DFT results

formula	symmetry	theory	result
sodium neodymium actinium telluride Na2NdAcTe4	P2/m	r2SCAN+rVV10	electron density-of-states effective mass 0.74 m0; effective density of states at the conduction band edge at 300 K 1.6e+19 cm⁻³; energy distance from the lowest conduction band to the next 0.06 eV; effective mass (holes) 0.91 m0; hole DOS mass mdh 2.3 m0; effective density of states at the valence band edge at 300 K 8.9e+19 cm⁻³
KCuAuBr6	P1	r2SCAN+rVV10	electron density-of-states effective mass 7.2 m0; effective density of states at the conduction band edge at 300 K 4.9e+20 cm⁻³; spacing of the two lowest conduction bands in the spin channel of the CBM 0.14 eV; effective mass (holes) 14 m0; hole DOS mass mdh 11 m0; effective density of states at the valence band edge at 300 K 8.8e+20 cm⁻³
C7H6AgF3N4O3S	P2_1	r2SCAN+rVV10	electron density-of-states effective mass 4.3 m0; effective density of states at the conduction band edge at 300 K 2.3e+20 cm⁻³; energy distance from the lowest conduction band to the next 0.00 eV; effective mass (holes) 4.1 m0; hole DOS mass mdh 6.9 m0; effective density of states at the valence band edge at 300 K 4.5e+20 cm⁻³
francium potassium yttrium bromide Fr2KYBr6	Fm-3m	r2SCAN+rVV10	electron density-of-states effective mass 4.1 m0; effective density of states at the conduction band edge at 300 K 2.1e+20 cm⁻³; energy distance from the lowest conduction band to the next 0.00 eV; effective mass (holes) 2.3 m0; hole DOS mass mdh 8.5 m0; effective density of states at the valence band edge at 300 K 6.2e+20 cm⁻³
C12H32N2O20P4Sn6	P-1	r2SCAN+rVV10	electron density-of-states effective mass 4.4 m0; effective density of states at the conduction band edge at 300 K 2.3e+20 cm⁻³; energy distance from the lowest conduction band to the next 0.20 eV; effective mass (holes) 8.2 m0; hole DOS mass mdh 7.4 m0; effective density of states at the valence band edge at 300 K 5e+20 cm⁻³
GdHICl	P6_3mc	r2SCAN+rVV10	electron density-of-states effective mass 50 m0; effective density of states at the conduction band edge at 300 K 8.9e+21 cm⁻³; spacing of the two lowest conduction bands in the spin channel of the CBM 0.00 eV; effective mass (holes) 1.7 m0; hole DOS mass mdh 4.0 m0; effective density of states at the valence band edge at 300 K 2e+20 cm⁻³
Rb3NbTe3Se	R3m	r2SCAN+rVV10	electron density-of-states effective mass 1.8 m0; effective density of states at the conduction band edge at 300 K 6.2e+19 cm⁻³; energy distance from the lowest conduction band to the next 0.00 eV; effective mass (holes) 0.94 m0; hole DOS mass mdh 0.99 m0; effective density of states at the valence band edge at 300 K 2.5e+19 cm⁻³
rubidium potassium nickel bromide RbKNiBr4	P2_1/m	r2SCAN+U+rVV10	electron density-of-states effective mass 16 m0; effective density of states at the conduction band edge at 300 K 1.5e+21 cm⁻³; spacing of the two lowest conduction bands in the spin channel of the CBM 0.00 eV; effective mass (holes) 5.4 m0; hole DOS mass mdh 4.9 m0; effective density of states at the valence band edge at 300 K 2.8e+20 cm⁻³
magnesium vanadium nitride Mg2VN3	Cmc2_1	r²SCAN	electron density-of-states effective mass 1.6 m0; effective density of states at the conduction band edge at 300 K 5.1e+19 cm⁻³; energy distance from the lowest conduction band to the next 0.11 eV; effective mass (holes) 1.6 m0; hole DOS mass mdh 3.6 m0; effective density of states at the valence band edge at 300 K 1.7e+20 cm⁻³
MgFeO(BO3)	Pnma	r2SCAN+U	electron density-of-states effective mass 28 m0; effective density of states at the conduction band edge at 300 K 3.6e+21 cm⁻³; spacing of the two lowest conduction bands in the spin channel of the CBM 0.00 eV; effective mass (holes) 3.5 m0; hole DOS mass mdh 6.1 m0; effective density of states at the valence band edge at 300 K 3.8e+20 cm⁻³
Cs5(AsO4)F2	Amm2	r2SCAN+rVV10	electron density-of-states effective mass 0.52 m0; effective density of states at the conduction band edge at 300 K 9.4e+18 cm⁻³; energy distance from the lowest conduction band to the next 1.12 eV; effective mass (holes) 3.6 m0; hole DOS mass mdh 10 m0; effective density of states at the valence band edge at 300 K 8.1e+20 cm⁻³
C18H14BrN	P1	r2SCAN+rVV10	electron density-of-states effective mass 9.7 m0; effective density of states at the conduction band edge at 300 K 7.6e+20 cm⁻³; energy distance from the lowest conduction band to the next 0.01 eV; effective mass (holes) 8.7 m0; hole DOS mass mdh 8.9 m0; effective density of states at the valence band edge at 300 K 6.6e+20 cm⁻³
copper tungsten oxide Cu2WO4	P-1	r²SCAN	electron density-of-states effective mass 5.9 m0; effective density of states at the conduction band edge at 300 K 3.6e+20 cm⁻³; energy distance from the lowest conduction band to the next 0.00 eV; effective mass (holes) 9.4 m0; hole DOS mass mdh 8.8 m0; effective density of states at the valence band edge at 300 K 6.5e+20 cm⁻³
barium calcium gallium arsenide Ba2CaGa2As4	C2/m	r2SCAN+rVV10	electron density-of-states effective mass 0.50 m0; effective density of states at the conduction band edge at 300 K 8.9e+18 cm⁻³; energy distance from the lowest conduction band to the next 0.73 eV; effective mass (holes) 0.69 m0; hole DOS mass mdh 1.7 m0; effective density of states at the valence band edge at 300 K 5.5e+19 cm⁻³
SrMgAsH	P4/nmm	r²SCAN	electron density-of-states effective mass 0.66 m0; effective density of states at the conduction band edge at 300 K 1.4e+19 cm⁻³; energy distance from the lowest conduction band to the next 0.00 eV; effective mass (holes) 1.1 m0; hole DOS mass mdh 2.5 m0; effective density of states at the valence band edge at 300 K 1e+20 cm⁻³
cadmium niobium oxide Cd2Nb2O7	Ima2	r²SCAN	electron density-of-states effective mass 0.38 m0; effective density of states at the conduction band edge at 300 K 5.9e+18 cm⁻³; energy distance from the lowest conduction band to the next 0.96 eV; effective mass (holes) 2.7 m0; hole DOS mass mdh 7.3 m0; effective density of states at the valence band edge at 300 K 4.9e+20 cm⁻³
TbBr3	P63/mmc	r2SCAN+rVV10	electron density-of-states effective mass 0.89 m0; effective density of states at the conduction band edge at 300 K 2.1e+19 cm⁻³; energy distance from the lowest conduction band to the next 0.34 eV; effective mass (holes) 1.3 m0; hole DOS mass mdh 2.0 m0; effective density of states at the valence band edge at 300 K 7.2e+19 cm⁻³
C15H12F3N3	P-1	r2SCAN+rVV10	electron density-of-states effective mass 8.5 m0; effective density of states at the conduction band edge at 300 K 6.2e+20 cm⁻³; energy distance from the lowest conduction band to the next 0.00 eV; effective mass (holes) 4.3 m0; hole DOS mass mdh 6.5 m0; effective density of states at the valence band edge at 300 K 4.2e+20 cm⁻³
manganese fluoride MnF5	P2_1	r2SCAN+U+rVV10	electron density-of-states effective mass 4.4 m0; effective density of states at the conduction band edge at 300 K 2.3e+20 cm⁻³; spacing of the two lowest conduction bands in the spin channel of the CBM 0.04 eV; exchange splitting between the conduction band minima of the two spin channels 2.19 eV; effective mass (holes) 10 m0; hole DOS mass mdh 7.0 m0
sodium cobalt gold oxide Na4CoAuO5	Cmcm	r2SCAN+U	electron density-of-states effective mass 16 m0; effective density of states at the conduction band edge at 300 K 1.5e+21 cm⁻³; spacing of the two lowest conduction bands in the spin channel of the CBM 0.00 eV; effective mass (holes) 7.9 m0; hole DOS mass mdh 15 m0; effective density of states at the valence band edge at 300 K 1.5e+21 cm⁻³
Cu6GaO8Br	Fm-3m	r²SCAN	electron density-of-states effective mass 1.9 m0; effective density of states at the conduction band edge at 300 K 6.8e+19 cm⁻³; spacing of the two lowest conduction bands in the spin channel of the CBM 0.20 eV; effective mass (holes) 4.5 m0; hole DOS mass mdh 10 m0; effective density of states at the valence band edge at 300 K 8.1e+20 cm⁻³
rubidium sodium platinum phosphide RbNaPtP2	Cmcm	r²SCAN	electron density-of-states effective mass 0.34 m0; effective density of states at the conduction band edge at 300 K 4.9e+18 cm⁻³; energy distance from the lowest conduction band to the next 0.81 eV; effective mass (holes) 0.46 m0; hole DOS mass mdh 1.7 m0; effective density of states at the valence band edge at 300 K 5.4e+19 cm⁻³
Rb2KNpO5	Immm	r²SCAN	electron density-of-states effective mass 39 m0; effective density of states at the conduction band edge at 300 K 6.2e+21 cm⁻³; energy distance from the lowest conduction band to the next 0.63 eV; effective mass (holes) 3.7 m0; hole DOS mass mdh 5.8 m0; effective density of states at the valence band edge at 300 K 3.5e+20 cm⁻³
Y2GeCl2	P-3m1	r2SCAN+rVV10	electron density-of-states effective mass 1.1 m0; effective density of states at the conduction band edge at 300 K 2.8e+19 cm⁻³; energy distance from the lowest conduction band to the next 2.31 eV; effective mass (holes) 1.0 m0; hole DOS mass mdh 2.4 m0; effective density of states at the valence band edge at 300 K 9.6e+19 cm⁻³
RaLaCuO2(BO3)	P4bm	r²SCAN	electron density-of-states effective mass 1.8 m0; effective density of states at the conduction band edge at 300 K 5.9e+19 cm⁻³; spacing of the two lowest conduction bands in the spin channel of the CBM 3.91 eV; effective mass (holes) 0.61 m0; hole DOS mass mdh 2.3 m0; effective density of states at the valence band edge at 300 K 8.8e+19 cm⁻³
magnesium iron fluoride MgFeF4	C2/c	r2SCAN+U	electron density-of-states effective mass 1.3 m0; effective density of states at the conduction band edge at 300 K 3.8e+19 cm⁻³; spacing of the two lowest conduction bands in the spin channel of the CBM 0.18 eV; hole DOS mass mdh 23 m0; effective density of states at the valence band edge at 300 K 2.8e+21 cm⁻³; VB1–VB2 splitting in the spin channel of the VBM 0.00 eV
GdDyCu2O2S2	P4mm	r²SCAN	electron density-of-states effective mass 0.37 m0; effective density of states at the conduction band edge at 300 K 5.7e+18 cm⁻³; spacing of the two lowest conduction bands in the spin channel of the CBM 0.46 eV; effective mass (holes) 1.2 m0; hole DOS mass mdh 2.7 m0; effective density of states at the valence band edge at 300 K 1.1e+20 cm⁻³
BaCaYSbO6	F-43m	r²SCAN	electron density-of-states effective mass 0.39 m0; effective density of states at the conduction band edge at 300 K 6.1e+18 cm⁻³; energy distance from the lowest conduction band to the next 0.45 eV; effective mass (holes) 2.1 m0; hole DOS mass mdh 6.5 m0; effective density of states at the valence band edge at 300 K 4.2e+20 cm⁻³
lime (CaO)	-	r²SCAN	electron density-of-states effective mass 1.3 m0; effective density of states at the conduction band edge at 300 K 3.9e+19 cm⁻³; energy distance from the lowest conduction band to the next 4.41 eV; effective mass (holes) 1.4 m0; hole DOS mass mdh 3.4 m0; effective density of states at the valence band edge at 300 K 1.6e+20 cm⁻³
copper palladium oxide Cu2Pd3O8	C2/m	r²SCAN	electron density-of-states effective mass 8.0 m0; effective density of states at the conduction band edge at 300 K 5.6e+20 cm⁻³; spacing of the two lowest conduction bands in the spin channel of the CBM 0.40 eV; effective mass (holes) 3.5 m0; hole DOS mass mdh 4.3 m0; effective density of states at the valence band edge at 300 K 2.2e+20 cm⁻³
GeVO4	I4_1md	r2SCAN+U	electron density-of-states effective mass 11 m0; effective density of states at the conduction band edge at 300 K 9.2e+20 cm⁻³; spacing of the two lowest conduction bands in the spin channel of the CBM 0.11 eV; effective mass (holes) 6.3 m0; hole DOS mass mdh 7.5 m0; effective density of states at the valence band edge at 300 K 5.2e+20 cm⁻³
RbNp(PO4)2	P-3	r²SCAN	electron density-of-states effective mass 17 m0; effective density of states at the conduction band edge at 300 K 1.8e+21 cm⁻³; spacing of the two lowest conduction bands in the spin channel of the CBM 0.00 eV; exchange splitting between the conduction band minima of the two spin channels 0.57 eV; hole DOS mass mdh 17 m0; effective density of states at the valence band edge at 300 K 1.7e+21 cm⁻³